[DFT-PBEsol] PbSSe₃Zn₃ (Pmm2, orthorhombic), lattice parameters set to PbCd₃SSe₃ values: lowest zone-center optical phonon frequency (negative if imaginary) = -66.37 cm-1
[DFT-PBEsol] LiCN (Pnma) (remark: doubtful: two programs disagree under PBEsol): lowest zone-center optical phonon frequency (negative if imaginary) = 52.61 cm-1
[HSE12s] Au2SnSb (R-3m): lowest zone-center optical phonon frequency (negative if imaginary) = 79.10 cm-1
[MACE-MPA-0 (machine-learned potential)] Cr₄TiV (F4̄3m, cubic): lowest zone-center optical phonon frequency (negative if imaginary) = 164.3 cm-1
[MACE-MPA-0 (machine-learned potential)] In3AlAsSb3 (R3m): lowest zone-center optical phonon frequency (negative if imaginary) = 30.30 cm-1
[DFT-HSE06] LiInTe2 (P-3m1), at 2 GPa: lowest zone-center optical phonon frequency (negative if imaginary) = 91.25 cm-1
[rVV10] PtSSe₅Sn₂ (P3m1, trigonal), under 4 GPa pressure: lowest zone-center optical phonon frequency (negative if imaginary) = 32.18 cm-1
[DFT (LDA)] ordered Sr₀.₂₅Ca₀.₇₅S (P4/mmm, tetragonal), +1.5% strain applied along the [110] axis: lowest zone-center optical phonon frequency (negative if imaginary) = 72.29 cm-1